At the DFT (r2SCAN) level, Y2Pt4CuSi3 (space group #115) shows an elastic shear modulus of 22.3 GPa, a tensile modulus of 64.1 GPa, a Poisson coefficient of 0.43, a density ρ of 10.7 g cm⁻³, a bulk modulus (K) of 161 GPa and a universal anisotropy of 28. According to DFT (r2SCAN), Mn3Ru (space group #63) has a density of states at the Fermi level of 0.62 per eV per atom. At the DFT (r2SCAN) level, Mg3Au4In (space group #123) shows an ε_2^inter(3 eV) of 3.7 and an ε_2^inter(5 eV) of 2.6. At the DFT (r2SCAN) level, WC-type NbN (space group #187) shows an a-axis CTE at 300 K of 4.6 ppm/K, a coefficient of linear thermal expansion (CLTE) parallel to b at 300 K of 4.6 ppm/K and an axial thermal expansivity α_c at 300 K of 4.1 ppm/K. Experimentally, NbN (fcc, Fm-3m) has a linear thermal expansion coefficient of 10.1 10⁻⁶/K. Experimentally, NbN (phase not stated) has a linear thermal expansion coefficient of 10.1 10⁻⁶/K (293 to 543 K). According to DFT (r2SCAN), LiNi2P2 (space group I4/mmm) has a Δ_SC of 0.033 meV, a London penetration depth λ_L of 51 nm, a ξ of 2100 nm, a Sommerfeld constant γ including the electron-phonon factor (1 + λ) of 7.8 mJ/(K² mol of formula units), a density of states at the Fermi level for both spins of 0.48 per eV per atom and a ħΩ_p of 4.5 eV. According to r2SCAN+U, Bi2FeScO6 (space group #4) has a formation energy of -2.07 eV per atom. At the r2SCAN+rVV10 level, SnIr2O7 (space group #14) (remark: without spin-orbit coupling) shows a calculated band-gap energy of 0.10 eV. At the DFT (r2SCAN) level, a random solid solution of (Y0.375In0.625)2O3 (space group #206) shows an E_mix of 32.0 meV atom⁻¹, a regular-solution coefficient of the mixing energy of 0.341 eV per shared site, a density ρ of 6.21 g cm⁻³ and a V/V_Vegard − 1 of 0.3 %. According to BEEF-vdW, D019 ZrNi3 has a calculated band-gap energy of 0.00 eV. According to DFT (r2SCAN), Ni15In4Si (space group #123) has a Ni 3d electron count per atom (filled states) of 8.9, a centre of gravity of the occupied Ni 3d states with respect to the Fermi energy of -1.82 eV, an In 5s electron count per atom (filled states) of 1.3, a centre of gravity of the occupied In 5s states with respect to the Fermi energy of -6.69 eV, an In 5p electron count per atom (filled states) of 2.5 and a centre of gravity of the occupied In 5p states with respect to the Fermi energy of -4.07 eV. At the DFT (r2SCAN) level, HfZr5C4 (space group #12) shows an atomic volume of 15.5 Å^3/atom. According to DFT (r2SCAN), ScWSi (space group #62) has a volume-normalised absorption cross-section of a small spherical particle in water over 400–700 nm of 12 μm²/μm³ and a volume-normalised absorption cross-section of a small spherical particle in water over 700–1350 nm of 4.7 μm²/μm³. At the DFT-PBEsol level, K2SiP2 (space group #72) shows an atomic volume of 26.5 Å^3/atom. At the r2SCAN + spin-orbit coupling level, Rb2ZrF6 (space group #164) shows an energy separation of the spin-split valence bands of 0.00 meV, a valence-band spin-splitting constant of 0.00 eV Å, a CB split-off energy of 0.090 eV, a conduction-band spin splitting Δ_c of 0.00 meV and a CB spin-splitting coefficient α of 0.00 eV Å. At the DFT (r2SCAN) level, Fe2As (space group #129) shows a Fe 3d electron count per atom (filled states) of 6.7, a centre of gravity of the occupied Fe 3d states with respect to the Fermi energy of -2.79 eV, an As 4s electron count per atom (filled states) of 1.7, a centre of gravity of the occupied As 4s states with respect to the Fermi energy of -11.98 eV, an As 4p electron count per atom (filled states) of 4.0 and a centre of gravity of the occupied As 4p states with respect to the Fermi energy of -4.38 eV. According to r2SCAN+rVV10, Ca5SnSe6 (space group #12) has a formation energy of -2.00 eV per atom. According to r2SCAN+rVV10, Fr2NaNpCl6 (space group #225) has a formation energy of -2.38 eV per atom. According to DFT (r2SCAN), LaAgAl6 (space group #123) has a bulk resistivity times mean free path along the axis where the product is largest of 34.4 ×10⁻¹⁶ Ω m². At the r2SCAN+U level, SrMnF5 (space group #15) shows an average vibrational frequency of the strontium atoms of 144 1/cm, an average vibrational frequency of the manganese atoms of 310 1/cm and an average vibrational frequency of the fluorine atoms of 268 1/cm. According to HSEsol, a (0001) thin film of LaBr3 (thickness ≈ 11 Å, I substituted for the outermost Br) has an IP of 6.75 eV. At the DFT (r2SCAN) level, Pt2B (space group Pnnm) shows a second-order elastic constant C11 of 286 GPa, a second-order elastic constant C12 of 226 GPa, a second-order elastic constant C13 of 210 GPa, a second-order elastic constant C22 of 300 GPa, a second-order elastic constant C23 of 184 GPa and a second-order elastic constant C33 of 341 GPa. According to PET-OMat-S (machine-learned potential), CuInSn (space group #129) has a C44 of 15.01 GPa, a Poisson's ratio ν_H in the Hill approximation of 0.346, a longitudinal wave velocity of the polycrystalline aggregate of 3.334 km/s, a S-wave velocity of the polycrystalline material of 1.617 km/s and an elastic Debye temperature θ_D of 192.5 K. According to r2SCAN+rVV10 with HSE06 band edges, the F-43m gallium arsenide (110)/P-4m2 Ga2AsP(100) [zincblende (110)] interface (remark: not checked against measurements) has a valence-band edge of GaAs above that of Ga2AsP of 0.23 eV and a conduction-band edge of GaAs above that of Ga2AsP of -0.22 eV. At the r2SCAN + spin-orbit coupling level, n-type carriers in Sm3GaC (space group #221) (remark: The undoped crystal's own electrons and holes change the coefficient by 10 μV/K or more up to 10²¹ per cm³ at 300 K, up to 10²¹ at 600 K and up to 10²¹ at 900 K, and the second set's often at heavier doping and lower temperature too. Those values, of which some even have their sign reversed, hang on the overlap, and on giving electrons and holes the same relaxation time. r2SCAN can close a real gap) shows a (S²σ/τ)_max at T = 300 K of 8.0 ×10¹⁰ W/(m K² s), a (S²σ/τ)_max at T = 600 K of 13 ×10¹⁰ W/(m K² s) and a (S²σ/τ)_max at T = 900 K of 9.5 ×10¹⁰ W/(m K² s). At the rev-vdW-DF2 level, TiPt2S3Se3 (space group R3) (on the lattice of TiSn2S3Se3) (remark: doubtful) shows a m_e* of 1.76 m0. At the r2SCAN+rVV10 level, CaCd2P2 (space group #164) shows a density ρ of 4.92 g cm⁻³, an energy relative to the most stable decomposition products of -110 meV atom⁻¹ and a cohesive energy (E_coh) of 3.12 eV per atom. Experiment gives CaCd2P2 (P-3m1) a density of 4.87 g/cm³ (CaAl2Si2 type, X-ray density, X-ray diffraction). According to DFT (r2SCAN), V2CuSn (space group #99) has a magnetization M of 0.00 μ_B/atom. At the DFT-PBEsol level, Hg2GaAl (space group C2/m) shows an average DOS within approximately ±0.2 eV of the Fermi level of 0.377 states/eV per atom, a Hill shear modulus of 16.18 GPa, an E_Hill of 44.45 GPa, a Poisson's ratio ν_H in the Hill approximation of 0.374, a longitudinal wave velocity of the polycrystalline aggregate of 2.790 km/s and a S-wave velocity of the polycrystalline material of 1.254 km/s. At the DFT (r2SCAN) level, Hf4ZrN4 (space group I4/m) shows a Hf-site V_zz of 3.00 ×10²¹ V/m², an EFG asymmetry parameter η at the Hf site of 0.86, an unsigned quadrupole coupling constant (QCC) of Hf of 244 MHz, a highest zero-field quadrupole resonance frequency of the Hf nuclei of 48.2 MHz, a Zr-site V_zz of 4.45 ×10²¹ V/m² and an EFG asymmetry parameter η at the Zr site of 0.00. At the r2SCAN+rVV10 level, Ta3TeI3Br4 (space group P3m1) shows a calculated minimum vertical band gap in the presence of SOC of 0.85 eV. According to DFT (r2SCAN), K2InPuF8 (space group #119) has an energy separation to the next valence band of the same spin of 0.21 eV. At the hybrid DFT (HSE06) level, Mo2Ru3Al (space group P4/mmm) shows an atomic volume of 13.9 Å^3/atom.